With HSE06, on the structure from r2SCAN, we obtain for Rb4Ba5W7O28 in P2 an electronic permittivity in HSE06 of 2.82.